{"formula": "KPtGa₂", "sg": "R3̄m", "case": "element: K", "xc": "PBEsol, harmonic", "ratio of the lowest phonon gap's upper edge to its lower (1 if there is no gap) by PBEsol": 1, "zero-point energy by PBEsol [meV per atom]": 22.9, "vibrational entropy at 298 K by PBEsol [J/(mol K)]": 167.2, "mean frequency of K's vibrations by PBEsol [cm⁻¹]": 96, "mean force constant of K by PBEsol [N/m]": 23, "root-mean-square displacement of K along one axis at 0 K by PBEsol [Å]": 0.0699}